DFT results

Q: What does r2SCAN+rVV10 give for tetragonal HfO2(101) on tetragonal CuAlS2(101), coincidence cell 3?
A: The separation work is 1.27 J m-2, the shortest interatomic distance across the interface is 1.70 angstrom and the interface dipole is -1.40 eV.

Q: What does r2SCAN+rVV10 give for hexagonal NiSb(10-11) on fcc Al(100)?
A: The separation work is 2.96 J m-2, the shortest interatomic distance across the interface is 2.39 angstrom and the V_CPD is 0.115 eV.

Q: What does r2SCAN+rVV10 give for a film of Sn(100) on Ta-ended Ta2N(10−11) (ε-Fe2N type)?
A: The ideal work of separation (W_sep) is 3.20 J m-2, the W_adh (upper limit 2 × metal surface energy) is 1.19 J m-2, the Young's contact angle is 0 deg and the interface spacing is 1.67 angstrom.